Calculated properties

Crystal; Space group; Case; Method; Remark; Result
Cu3Ni; Fm-3m; -; LDA; -; average volume per atom 10.7 A^3/atom
PtCuAl; Fdd2; -; r²SCAN; -; average volume per atom 13.5 A^3/atom
film of P4/mmm MnPt (110) on I4/mmm Pt₂Si (101); -; -; r²SCAN+rVV10; -; "separation work 2.96 J/m²; minimum interfacial distance 2.49 Å; work function of the film minus that of the substrate -0.380 eV"
rhombohedral Sc₂Co₃Ir; R3̄m; -; r²SCAN; without LO-TO splitting; highest-frequency Γ mode without LO–TO splitting 306 cm⁻¹
cubic CeCu₆O₈Cl; Fm3̄m; -; r²SCAN; -; average volume per atom 12.4 A^3/atom
orthorhombic BaSi₆N₈O; Imm2; -2.4% biaxial strain in the (001) plane; r²SCAN; -; "min. optical phonon freq. at Γ (imag. as negative) 80.36 cm⁻¹; one-third of the trace of the high-frequency dielectric tensor 3.979; orientationally averaged refractive index in the long-wavelength limit 1.995"
monoclinic InAlS₂; C2/c; -; HSE06+SOC; -; "undoped Seebeck coefficient at 600 K in the density-of-states scattering model -748 μV/K; undoped Seebeck coefficient at 900 K in the density-of-states scattering model -504 μV/K"
TiSe; P21/m; -; r²SCAN+rVV10; -; (ρλ)_max (worst transport axis) 83.6 ×10⁻¹⁶ Ω m²